With r2SCAN+rVV10, we obtain for DyErGeCl2 (No. 156) a conduction-band density-of-states effective mass of 0.98 mₑ, a CB effective density of states at 300 K of 2.4e+19 cm⁻³, a CB1–CB2 separation of 2.45 eV, a valence-band hole effective mass of 0.95 mₑ, an effective hole mass for density of states calculations of 2.3 mₑ and an effective density of states for holes at T = 300 K of 8.7e+19 cm⁻³.

Calculations on Ti2Pt2SnGe (Pm) with r2SCAN yield a conduction-band density-of-states effective mass of 1.4 mₑ, a CB effective density of states at 300 K of 4e+19 cm⁻³, a CB1–CB2 separation of 0.00 eV, a valence-band hole effective mass of 1.2 mₑ, an effective hole mass for density of states calculations of 3.4 mₑ and an effective density of states for holes at T = 300 K of 1.6e+20 cm⁻³.

With r2SCAN+rVV10, we obtain for C24H26N4O6S2 (P-1) a conduction-band density-of-states effective mass of 14 mₑ, a CB effective density of states at 300 K of 1.3e+21 cm⁻³, a CB1–CB2 separation of 0.14 eV, a valence-band hole effective mass of 2.2 mₑ, an effective hole mass for density of states calculations of 6.5 mₑ and an effective density of states for holes at T = 300 K of 4.1e+20 cm⁻³.

Calculations on ScI3 (R-3) with r2SCAN+rVV10 yield a conduction-band density-of-states effective mass of 8.4 mₑ, a CB effective density of states at 300 K of 6.1e+20 cm⁻³, a CB1–CB2 separation of 0.00 eV, a valence-band hole effective mass of 1.1 mₑ, an effective hole mass for density of states calculations of 2.6 mₑ and an effective density of states for holes at T = 300 K of 1.1e+20 cm⁻³.

With r2SCAN+rVV10, we obtain for KPaSe2S (No. 123) a conduction-band density-of-states effective mass of 6.8 mₑ, a CB effective density of states at 300 K of 4.5e+20 cm⁻³, a CB1–CB2 separation of 0.00 eV, a valence-band hole effective mass of 0.48 mₑ, an effective hole mass for density of states calculations of 1.2 mₑ and an effective density of states for holes at T = 300 K of 3.2e+19 cm⁻³.

With r2SCAN+rVV10, we obtain for CsMoO2Cl3 (No. 74) a conduction-band density-of-states effective mass of 5.5 mₑ, a CB effective density of states at 300 K of 3.2e+20 cm⁻³, a CB1–CB2 separation of 0.05 eV, a valence-band hole effective mass of 1.5 mₑ, an effective hole mass for density of states calculations of 7.5 mₑ and an effective density of states for holes at T = 300 K of 5.2e+20 cm⁻³.

With r2SCAN+U, we obtain for TlCdCrF6 (thallium cadmium chromium fluoride) (No. 74) a conduction-band density-of-states effective mass of 6.3 mₑ, a CB effective density of states at 300 K of 4e+20 cm⁻³, an energy offset of the next same-spin conduction band of 0.35 eV, a valence-band hole effective mass of 7.1 mₑ, an effective hole mass for density of states calculations of 7.9 mₑ and an effective density of states for holes at T = 300 K of 5.6e+20 cm⁻³.

With r2SCAN+rVV10, we obtain for C20H24As2Cl2O4S4 (No. 2) a conduction-band density-of-states effective mass of 4.3 mₑ, a CB effective density of states at 300 K of 2.2e+20 cm⁻³, a CB1–CB2 separation of 0.01 eV, a valence-band hole effective mass of 10 mₑ, an effective hole mass for density of states calculations of 8.2 mₑ and an effective density of states for holes at T = 300 K of 5.9e+20 cm⁻³.